Computed values

| formula | space group | functional | result |
|---|---|---|---|
| Al8Se7S | P3m1, no. 156 | LDA | volume of the conventional unit cell 377.4 Å³; number of formula units Z 1 |
| Rh2FeTi3 | P4/mmm, no. 123 | r²SCAN | volume of the conventional unit cell (Z = 1) 84.52 Å³ |